Formula	Theory	Remark	Vibrational entropy at 300 K [k_B per atom]	Energy of zero-point motion [meV atom⁻¹]
amorphous silicon boron aluminum oxide (Si0.51B0.36Al0.13O1.755)	r2SCAN+rVV10	a learned potential made the glass; the cells have voids	1.65	112
amorphous tin tungsten germanium oxide (Sn0.66W0.18Ge0.16O2.18)	r2SCAN+rVV10	a learned potential made the glass	2.41	71.9
amorphous aluminum strontium titanium oxide (Al0.5Sr0.32Ti0.18O1.43)	r2SCAN+rVV10	a learned potential made the glass	2.25	76.1
amorphous Al84Si16 oxide	r2SCAN+rVV10	a learned potential made the glass	1.58	93.7
amorphous aluminum silicon oxide (Al0.66Si0.34O1.67)	r2SCAN+rVV10	a learned potential made the glass	1.60	96.2
amorphous Ta-Ni (22 at.% Ni, balance Ta)	DFT-r2SCAN	a learned potential made the glass; some cells are partly ordered	4.65	25.3
amorphous As-Te-Ge (30 at.% Te and 27 at.% Ge, balance As)	r2SCAN+rVV10	a learned potential made the glass	4.97	25.3
amorphous Bi50Zr50 oxide	r2SCAN+rVV10	a learned potential made the glass; the cells have voids	2.87	58.3
amorphous tantalum zirconium hafnium oxide (Ta0.39Zr0.38Hf0.23O2.195)	r2SCAN+rVV10	a learned potential made the glass	2.38	69.7
amorphous Se-As-Sn (25 at.% As and 7 at.% Sn, balance Se)	r2SCAN+rVV10	a learned potential made the glass	5.15	25.4
amorphous Si22.1Al10.6Y5.7B2.5O32.5N26.6	r2SCAN+rVV10	a learned potential made the glass	1.58	99.7
amorphous (Ti0.6Zr0.4)O2	r2SCAN+rVV10	a learned potential made the glass	2.10	72.6
amorphous Zr61Y39	DFT-r2SCAN	a learned potential made the glass; some cells are partly ordered	5.10	21.8
amorphous tin silicon gallium oxide (Sn0.45Si0.29Ga0.26O1.87)	r2SCAN+rVV10	a learned potential made the glass	2.19	79.8
amorphous Co-B-Fe (35 at.% B and 20 at.% Fe, balance Co)	DFT-r2SCAN	a learned potential made the glass	2.61	58.1
amorphous Al58Si35Ba7 oxynitride with 40% N	r2SCAN+rVV10	a learned potential made the glass	1.61	95.7
amorphous C:H (40 at.% H, 2.391 g/cc)	r2SCAN+rVV10	a learned potential made the glass; the glass is under strong stress	0.422	237
amorphous Te-Si (35 at.% Si, balance Te)	r2SCAN+rVV10	a learned potential made the glass	4.87	31.7
amorphous Zr58Ta36Ti6 oxide	r2SCAN+rVV10	a learned potential made the glass	2.31	70.2
a-Si0.76La0.18Al0.06O0.6N0.86	r2SCAN+rVV10	a learned potential made the glass	1.67	98.8
amorphous gallium germanium oxide (Ga0.7Ge0.3O1.65)	r2SCAN+rVV10	a learned potential made the glass	2.25	74.1
amorphous Al-Y-Ni (13.3 at.% Y and 11.7 at.% Ni, balance Al)	DFT-r2SCAN	a learned potential made the glass	3.37	40.5
amorphous As-Se-Te-Ga (31 at.% Se, 24 at.% Te and 12 at.% Ga, balance As)	r2SCAN+rVV10	a learned potential made the glass	5.11	24.7
amorphous In10S71Se19	r2SCAN+rVV10	a learned potential made the glass	4.29	37.2